Task: estimate the r²SCAN result for orthorhombic ordered Sr0.5Ca0.5Ir [Amm2, orthorhombic].
Answer: energy above hull 72 meV/atom, cohesive energy 4.88 eV/atom, states at Fermi level 0.44 per eV per atom, unenhanced Sommerfeld coefficient 2.10 mJ/(mol K²), density 8.07 g/cm³ and formation energy with spin-orbit coupling -0.336 eV/atom

Q: What does r²SCAN give for monoclinic Nb3 Ta2 Ti2 [C2/m, monoclinic]?
A: The energy above hull is 54 meV/atom, the cohesive energy is 6.32 eV/atom, the states at Fermi level is 1.56 per eV per atom, the unenhanced Sommerfeld coefficient is 25.83 mJ/(mol K²), the density is 9.84 g/cm³ and the formation energy with spin-orbit coupling is 0.048 eV/atom.

Q: What does r2SCAN+rVV10 give for La6YSe8 [Fm-3m]?
A: The energy above hull is 13 meV/atom, the cohesive energy is 5.69 eV/atom, the states at Fermi level is 0.45 per eV per atom, the unenhanced Sommerfeld coefficient is 15.9 mJ/(mol K²) and the density is 5.85 g/cm³.

Task: estimate the r²SCAN result for tetragonal Cu1 Ga4 Ni3 Y2 [P-4m2, tetragonal].
Answer: energy above hull 27 meV/atom, cohesive energy 4.31 eV/atom, states at Fermi level 0.63 per eV per atom, unenhanced Sommerfeld coefficient 14.8 mJ/(mol K²) and density 7.14 g/cm³

Task: estimate the r²SCAN result for tetragonal Ir1 Mg4 Rh5 [P4/mmm, tetragonal].
Answer: energy above hull 92 meV/atom, cohesive energy 4.42 eV/atom, states at Fermi level 0.59 per eV per atom, unenhanced Sommerfeld coefficient 13.8 mJ/(mol K²), density 9.14 g/cm³ and formation energy with spin-orbit coupling -0.305 eV/atom

Task: estimate the r²SCAN result for CaYPtCu [F-43m].
Answer: energy above hull 106 meV/atom, cohesive energy 4.59 eV/atom, states at Fermi level 0.58 per eV per atom, unenhanced Sommerfeld coefficient 5.48 mJ/(mol K²), density 7.73 g/cm³ and formation energy with spin-orbit coupling -0.627 eV/atom

Q: What does r²SCAN give for tetragonal Zn3 Zr2 [P4/mbm, tetragonal]?
A: The energy above hull is 29 meV/atom, the cohesive energy is 3.48 eV/atom, the states at Fermi level is 0.28 per eV per atom, the unenhanced Sommerfeld coefficient is 3.30 mJ/(mol K²) and the density is 7.07 g/cm³.

Q: What does r²SCAN give for tetragonal In4 Pt1 [I4/mmm, tetragonal]?
A: The energy above hull is 44 meV/atom, the cohesive energy is 3.38 eV/atom, the states at Fermi level is 0.42 per eV per atom, the unenhanced Sommerfeld coefficient is 4.95 mJ/(mol K²), the density is 8.82 g/cm³ and the formation energy with spin-orbit coupling is -0.321 eV/atom.

Task: estimate the r²SCAN result for tetragonal Al2 Cu2 Sc1 [I4/mmm, tetragonal].
Answer: energy above hull 91 meV/atom, cohesive energy 4.15 eV/atom, states at Fermi level 0.47 per eV per atom, unenhanced Sommerfeld coefficient 5.60 mJ/(mol K²) and density 4.72 g/cm³

Task: estimate the r²SCAN result for monoclinic Co2 Ir3 Rh5 [C2/m, monoclinic].
Answer: energy above hull 45 meV/atom, cohesive energy 5.79 eV/atom, states at Fermi level 1.12 per eV per atom, unenhanced Sommerfeld coefficient 26.3 mJ/(mol K²), density 14.95 g/cm³ and formation energy with spin-orbit coupling 0.010 eV/atom

Task: estimate the r²SCAN result for HfZn2Sn [P4/mmm].
Answer: energy above hull 13 meV/atom, cohesive energy 3.36 eV/atom, states at Fermi level 0.30 per eV per atom, unenhanced Sommerfeld coefficient 2.88 mJ/(mol K²), density 9.99 g/cm³ and formation energy with spin-orbit coupling -0.222 eV/atom

Q: What does r²SCAN give for KSrIrO3 [C2/m]?
A: The energy above hull is 42 meV/atom, the cohesive energy is 4.82 eV/atom, the states at Fermi level is 0.20 per eV per atom, the unenhanced Sommerfeld coefficient is 2.88 mJ/(mol K²), the density is 6.25 g/cm³ and the formation energy with spin-orbit coupling is -1.778 eV/atom.